First-principles data

| compound | space group | method | result |
|---|---|---|---|
| AlF$_{6}$NaV | #163 | DFT-HSE06 | sizes of the largest moments within atomic spheres (V) 2.29 μB |
| GaPPd$_{5}$ | #123 | DFT-r2SCAN | states at the Fermi level 0.12 per eV per atom |